phonons at Γ and the response to a field (r²SCAN+rVV10) predicts that ordered Mg0.75Zn0.25Se (P-43m) has a static dielectric constant used in AMSET of 7.3 and an effective polar phonon frequency in energy units of 38 meV.

phonons at Γ and the response to a field (r²SCAN+rVV10) predicts that GaAl4Sb5 (Imm2) has a static dielectric constant used in AMSET of 12.2 and an effective polar phonon frequency in energy units of 36 meV.

phonons at Γ and the response to a field (r²SCAN+rVV10) predicts that InKTe2 (I4/mcm) has a static dielectric constant used in AMSET of 10.5 and an effective polar phonon frequency in energy units of 19 meV.

phonons at Γ and the response to a field (r²SCAN) gives Bi8Co5CuIr4Sn2Zr10 (P-4) (temperature: 900, bands: hse06, carriers: electrons, doping: 19) a static dielectric constant used in AMSET of 27.1 and an effective polar phonon frequency in energy units of 28 meV.